With GGA-PBEsol, we obtain for ScRhAs (space group Pnma) a cell volume (12 atoms) of 192.6 Å³ and a volume per atom of 16.05 Å³.
With HSE06+D3, we obtain for TlGaO2(OH)2 (space group P21/m) a cell volume (Z = 2) of 154.1 Å³.